r2SCAN gives PtIn (P63/mmc) an interband imaginary permittivity ε″ at 3 eV of 12 and an interband imaginary permittivity ε″ at 5 eV of 7.2.